DFT results

Crystal  Space group  Method  Result
monoclinic Ta₂NbW₃  Pm, no. 6  PBE  unit cell volume (Z = 1) 102.0 Å³
monoclinic Au₂CdSiSe₃Te  Cm, no. 8  MACE-MPA-0 (machine-learned potential)  unit cell volume (Z = 2) 443.4 Å³
MgCoSi2  Cmcm  PBE  unit cell volume (16 atoms) 222.1 Å³
monoclinic FeCo₆  C2/m, no. 12  revTPSS  unit cell volume 150.4 Å³; number of atoms in the cell 14
NaCl-type tin arsenide  -  r2SCAN  unit cell volume 190.1 Å³; number of formula units Z 4; volume per atom 23.77 Å³
half-Heusler LuNiSb  F4̄3m, no. 216  PET-OMAD-S (machine-learned potential)  unit cell volume (12 atoms) 238.6 Å³; volume per atom 19.89 Å³
hcp ruthenium  -  PBEsol  unit cell volume (2 atoms) 26.45 Å³
cubic carbon disulfide  Pa3̄, no. 205  rVV10  unit cell volume (Z = 4) 307.0 Å³